Formula  Symmetry  Method  Bulk modulus [GPa]
rhombohedral SiSb  R3m, #160  r2SCAN+D3(BJ)  30
InF4  C2/m  r2SCAN+rVV10  21
orthorhombic HfTi2Ni4Sb4  Ama2, #40  PET-OMat-S (machine-learned potential)  106
cubic ZnPtAs  F-43m, #216  PBEsol  135